Computed values

With r2SCAN+rVV10, we obtain for non-crystalline HfO2–Nb2O5–WO3–ZrO2 (35.4 mol% HfO2, 14.3 mol% Nb2O5, 26.3 mol% WO3, 24 mol% ZrO2) (remark: a learned potential made the glass; the cells have voids) a vibrational entropy S_vib at 300 K of 2.42 k_B per atom and a zero-point energy of 71.2 meV atom⁻¹.
With r2SCAN meta-GGA, we obtain for Mo4W3V4 in I4/mmm, tetragonal a convex hull distance ΔE_hull of 18 meV atom⁻¹, a cohesive energy Ec of 6.02 eV atom⁻¹, an electronic DOS g(EF) of 0.56 per eV per atom, a bare linear specific-heat coefficient γb of 14.4 mJ/(mol K²), a mass density of 11.62 g/cm3 and a formation energy E_f calculated with spin–orbit coupling (SOC) of -0.095 eV atom⁻¹.
With r2SCAN+U, we obtain for MnGeO3 in C2/c, monoclinic a phonon entropy Sph(50 K) of 5.5 J/(mol K), a phonon entropy Sph(100 K) of 23.5 J/(mol K), a phonon entropy Sph(200 K) of 63.5 J/(mol K), a phonon entropy Sph(298 K) of 97.0 J/(mol K), a phonon entropy Sph(600 K) of 171.0 J/(mol K) and a phonon entropy Sph(1000 K) of 231.5 J/(mol K).
With r2SCAN+U, we obtain for NiBa4SbO8 in Cmmm, orthorhombic a heat capacity at constant volume (50 K) of 64 J/(mol K), a heat capacity at constant volume (100 K) of 151 J/(mol K), a heat capacity at constant volume (200 K) of 252 J/(mol K), a heat capacity at constant volume (298 K) of 295 J/(mol K), a heat capacity at constant volume (600 K) of 333 J/(mol K) and a heat capacity at constant volume (1000 K) of 343 J/(mol K).
With r2SCAN meta-GGA, we obtain for Zr5Ru4Pt in P4/mmm a convex hull distance ΔE_hull of 65 meV atom⁻¹, a cohesive energy Ec of 6.68 eV atom⁻¹, an electronic DOS g(EF) of 0.61 per eV per atom, a bare linear specific-heat coefficient γb of 14.5 mJ/(mol K²), a mass density of 9.97 g/cm3 and a formation energy E_f calculated with spin–orbit coupling (SOC) of -0.749 eV atom⁻¹.
Calculations on Ti7Te12 in P-1, triclinic with r2SCAN+rVV10 yield a convex hull distance ΔE_hull of 25 meV atom⁻¹, a cohesive energy Ec of 4.22 eV atom⁻¹, an electronic DOS g(EF) of 0.46 per eV per atom, a bare linear specific-heat coefficient γb of 20.3 mJ/(mol K²), a mass density of 6.17 g/cm3 and a formation energy E_f calculated with spin–orbit coupling (SOC) of -0.825 eV atom⁻¹.
With r2SCAN meta-GGA, we obtain for Zn2NiY3 in Pnma, orthorhombic a convex hull distance ΔE_hull of 28 meV atom⁻¹, a cohesive energy Ec of 3.68 eV atom⁻¹, an electronic DOS g(EF) of 0.62 per eV per atom, a bare linear specific-heat coefficient γb of 8.70 mJ/(mol K²) and a mass density of 5.67 g/cm3.
Calculations on Al2GaPAs2 in Imm2, orthorhombic with r2SCAN meta-GGA yield a lowest zone-center optical phonon frequency (negative if imaginary) of 101.5 cm^-1, an average linear thermal expansion coefficient at 300 K of 4.590 ppm/°C, a mode-averaged Grüneisen parameter at T = 300 K of 0.666, a Cp(300 K) of 131.52 J/(mol K) and a S_298.15 of 157.50 J/(mol K).
With r2SCAN+rVV10, we obtain for non-crystalline ZrO2–Ta2O5–GeO2–TeO2 (42.4 mol% ZrO2, 17.6 mol% Ta2O5, 25.9 mol% GeO2, 14.1 mol% TeO2) (remark: a learned potential made the glass) a vibrational entropy S_vib at 300 K of 2.37 k_B per atom and a zero-point energy of 71.4 meV atom⁻¹.
Calculations on NaF in Pm-3m, cubic with PBEsol, harmonic yield an ω_upper/ω_lower for the first phonon band gap (PBEsol, 1 if none) of 1, a phonon zero-point energy (ZPE) with the PBEsol functional of 36.3 meV atom⁻¹ and a vibrational entropy at 298 K (PBEsol) of 60.2 J/(mol K). Experimentally, NaF (Fm-3m) has a standard entropy of 51.21 J/(mol K) (298 K).
Calculations on Pt4Sr3Si4 in Immm, orthorhombic with r2SCAN meta-GGA yield a convex hull distance ΔE_hull of 81 meV atom⁻¹, a cohesive energy Ec of 5.22 eV atom⁻¹, an electronic DOS g(EF) of 0.40 per eV per atom, a bare linear specific-heat coefficient γb of 10.3 mJ/(mol K²), a mass density of 8.42 g/cm3 and a formation energy E_f calculated with spin–orbit coupling (SOC) of -0.952 eV atom⁻¹.
With r2SCAN meta-GGA, we obtain for D019 Co3W a heat capacity at constant volume (50 K) of 15.2 J/(mol K), a heat capacity at constant volume (100 K) of 50.8 J/(mol K), a heat capacity at constant volume (200 K) of 82.4 J/(mol K), a heat capacity at constant volume (298 K) of 91.2 J/(mol K), a heat capacity at constant volume (600 K) of 97.6 J/(mol K) and a heat capacity at constant volume (1000 K) of 98.8 J/(mol K).
With r2SCAN+rVV10, we obtain for V3Te4Se2 in P3m1, trigonal a convex hull distance ΔE_hull of 163 meV atom⁻¹, a cohesive energy Ec of 3.88 eV atom⁻¹, an electronic DOS g(EF) of 0.17 per eV per atom, a bare linear specific-heat coefficient γb of 3.69 mJ/(mol K²), a mass density of 6.10 g/cm3 and a formation energy E_f calculated with spin–orbit coupling (SOC) of -0.517 eV atom⁻¹.
Calculations on low-temperature phase BiMn with r2SCAN meta-GGA yield a heat capacity at constant volume (50 K) of 25.0 J/(mol K), a heat capacity at constant volume (100 K) of 39.8 J/(mol K), a heat capacity at constant volume (200 K) of 47.0 J/(mol K), a heat capacity at constant volume (298 K) of 48.6 J/(mol K), a heat capacity at constant volume (600 K) of 49.6 J/(mol K) and a heat capacity at constant volume (1000 K) of 49.8 J/(mol K).
Calculations on Au4NbMg3 in P4/mmm, tetragonal (+2% (001) biaxial strain) with PBEsol+DMFT yield a Sommerfeld coefficient γ of 9.496 mJ/(mol K²).
Calculations on Hf4BN3 in Pm-3m, cubic with r2SCAN+rVV10, harmonic, at constant volume yield a constant-volume heat capacity at 298 K (r2SCAN, harmonic approximation) of 155.2 J/(mol K).